K₂CaCeSe₄ in P2/m, monoclinic / r2SCAN+rVV10 / hole effective mass m_h* at 17° from the (100) normal: 0.99 mₑ / b-axis hole effective mass: 1.5 mₑ / m_h* (17° from c): 5.2 mₑ
Sr₂CaPtO₆ in P2₁/c, monoclinic / r²SCAN / principal component of the electric field gradient at the strontium site: -4.16 ×10²¹ V/m² / asymmetry parameter of the electric field gradient at Sr: 0.39 / magnitude of the Sr quadrupole coupling constant: 30.7 MHz / max. NQR freq. (Sr): 5.05 MHz / principal component of the electric field gradient at the calcium site: -0.39 ×10²¹ V/m² / asymmetry parameter of the electric field gradient at Ca: 0.83
HgW₂Se₄ in P3̄m1, trigonal, temperature: 600, bands: hse06, carriers: electrons, doping: 19 / AMSET without the carriers' screening of phonons (r2SCAN's bands fitted to HSE06's, with spin-orbit coupling) / polar optical phonon scattering rate of electrons in the pure crystal at 600 K: 5.9 per ps / AMSET thermopower at n = 10¹⁹ cm⁻³ and T = 600 K: -424 uV/K
Ge₂MoO₆ in C2/c, monoclinic / r2SCAN+U / hole effective density of states (Nv) at 300 K: 3.1e+20 cm⁻³ / valence-band separation E_v1 − E_v2 within the VBM spin channel: 0.12 eV / absolute energy difference between the majority- and minority-spin VBMs: 1.65 eV
scheelite-type BaMoO4 in I41/a, -1.5% biaxial strain in the (001) plane / r²SCAN / unit-cell parameter a: 5.532 Å / lattice parameter c: 12.96 Å / crystallographic density D_x: 4.979 g/cm^3 / nearest-neighbor distance averaged over all atoms: 1.933 Å / shortest Mo–X distance (X in the first shell): 1.770 Å / maximum first-shell bond length around molybdenum: 1.770 Å [lab value: unstrained BaMoO4 (scheelite, I41/a): a = 5.56, c = 12.76 Å, density 4.975 g/cm³]
SrTi(PO₄)₂ in C2/c, monoclinic, V_P× center, P-rich / r²SCAN / formation energy of the unrelaxed defect: 16.64 eV / net moment change: 1 Bohr magnetons
MgCN₂(011̄2) (R3̄m) covered by Th₃N₄(0001) (R3̄m) / r2SCAN+rVV10 / separation work: 0.88 J/m^2 / shortest film–substrate distance: 2.21 Å / interface dipole potential: -0.05 eV
interface of GaP₀.₃₇₅Sb₀.₆₂₅ with In₀.₇₅Al₀.₂₅P, coherently strained to (001)-oriented GaAs₀.₃₁₂₅Sb₀.₆₈₇₅ / HSE06 + SOC / barrier height for electrons going from GaP₀.₃₇₅Sb₀.₆₂₅ to In₀.₇₅Al₀.₂₅P: -0.0107 eV / barrier height for holes going from GaP₀.₃₇₅Sb₀.₆₂₅ to In₀.₇₅Al₀.₂₅P: 0.787 eV / calculated band gap of GaP₀.₃₇₅Sb₀.₆₂₅: 0.809 eV / calculated band gap of In₀.₇₅Al₀.₂₅P: 1.59 eV
alpha-BBO / HSE06 / calculated min. direct gap: 6.28 eV / calculated band gap in the presence of spin-orbit coupling: 6.19 eV [lab value: BaB2O4 (R3c): band gap 6.2 eV (direct)]
FeAsSe in Pmn2₁, orthorhombic / r²SCAN / mean Bader effective charge Q_B of Fe: 0.52 e / mean Bader effective charge Q_B of As: -0.07 e / mean Bader effective charge Q_B of Se: -0.45 e
Cu2MgSe2 in R-3m / r²SCAN (remark: without LO-TO splitting) / highest Γ-point phonon frequency: 303 cm^-1
PZT 75/25 in P1, triclinic / r²SCAN / Pb phonon band center: 69 cm^-1 / Zr phonon band center: 224 cm^-1 / Ti phonon band center: 303 cm^-1 / O phonon band center: 365 cm^-1
FeCo₂Ir in P4/mmm, tetragonal / r²SCAN / shear modulus μ: 84.0 GPa / Young's modulus: 224 GPa / Poisson's ratio ν: 0.34 / crystallographic density D_x: 12.3 g/cm^3 / bulk modulus of elasticity: 228 GPa / universal anisotropy index A^U: 4.4
Zn₂Ge₂As₃P in C2, monoclinic / r²SCAN / bulk modulus K: 73 GPa
CsCOF3 in P21/c, holes / HSE06 + SOC (remark: The holes are so heavy that they may hop rather than move in bands, which the calculation assumes) / absolute Seebeck coefficient S(T = 300 K) at doping level N = 1e+18 cm⁻³: 808 uV/K / absolute Seebeck coefficient S(T = 300 K) at doping level N = 1e+19 cm⁻³: 610 uV/K / absolute Seebeck coefficient S(T = 300 K) at doping level N = 1e+20 cm⁻³: 411 uV/K / absolute Seebeck coefficient S(T = 300 K) at doping level N = 1e+21 cm⁻³: 214 uV/K
Ta3S4 in P63/m / r²SCAN / avg. Im ε_inter for λ from 800 to 2500 nm: 8.2
Mg3(BO3)F3 in P63/m, O vacancy / DD-RSH-CAM (remark: further charges may be stable) / transition level ε(1-/2-) measured from the VBM: 9.23 eV / transition level ε(1-/2-) measured down from the CBM: 1.50 eV
Pt₃Ge₂ in Pnma, orthorhombic / r²SCAN / Δω = ω(compressed) − ω_0 of the highest Raman-active mode at 1% linear compression: 12.5 cm^-1
YSbO₄ in C2/c, monoclinic, recoil-free γ-ray resonance absorption by antimony-121 / r²SCAN / Sb isomer shift δ (vs. InSb): 7.46 mm/s / quadrupole coupling eQV_zz at the Sb site: 3.90 mm/s / principal component of the electric field gradient at the antimony site: -8.90 ×10²¹ V/m² / asymmetry parameter of the electric field gradient at Sb: 0.60
Cs₃HSe₂O₈ phase III / r²SCAN (remark: has imaginary modes) / wavenumber of the most imaginary phonon mode: -616 cm^-1 / largest phonon frequency in the Brillouin zone: 1556 cm^-1 / zone-center wavenumber ν_LO of the highest longitudinal mode: 1556 cm^-1
YBiCu₂O₂S₂ in P4mm, tetragonal / r²SCAN / shear modulus μ: 41.9 GPa / Young's modulus: 110 GPa / Poisson's ratio ν: 0.31 / crystallographic density D_x: 6.95 g/cm^3 / bulk modulus of elasticity: 94.6 GPa / universal anisotropy index A^U: 0.39
Ca₃In in Cmcm, orthorhombic / PBEsol / density of states within about 0.2 eV of the Fermi energy: 0.952 states/eV per atom
La₅Si₂Te in Fmmm, orthorhombic, Si_Te× center, 32-atom cell / r²SCAN (remark: doubtful: this method may have relaxed the cell to another structure than the given one) / density of states within about 0.4 eV of the Fermi energy: 1.020 states/eV per atom
Ba6IrAg3 in P21/c / r²SCAN / ρλ product along the least favorable axis: 77.8 ×10⁻¹⁶ Ω m²